ZnFe2AsO4 (C2/c); r2SCAN+U; magnitude of e²qQ/h at the As site: 251 MHz; frequency of the uppermost As NQR line: 126 MHz
ZrNbAl6 (P4/mmm); r2SCAN; magnitude of e²qQ/h at the Nb site: 70.8 MHz; frequency of the uppermost Nb NQR line: 11.8 MHz